When CmCo2 (Fd-3m) (on the lattice of CmPt2) is calculated with PBEsol+SOC, the net magnetic moment is 2.91 μB per atom.
We ran r²SCAN on B₂C₂Y (Pbam) and found that its net magnetic moment is 0.00 μB per atom.
When the Mn-Pd-Ga compound Mn₃Pd₂Ga (C2/m) is calculated with r²SCAN, the net magnetic moment is 0.00 μB per atom.
When MnPtS₂Se₂ (Cm) (1/1 superlattice) is calculated with rMGGAC, the net magnetic moment is 0.50 μB per atom.
When the Ca-Fe-Ga compound CaFe₂Ga₉ (P6/mmm) is calculated with r²SCAN, the net magnetic moment is 0.00 μB per atom.
When AgInZrSe2S2 (Imma) is calculated with r²SCAN, the net magnetic moment is 0.00 μB per atom.
When Mn2Au2O5 (P21/m) is calculated with r2SCAN+U, the net magnetic moment is 0.00 μB per atom.
We ran HSE on the Mn-Rh-Pt-In compound MnRhPtIn (F4̄3m) and found that its net magnetic moment is 1.29 μB per atom.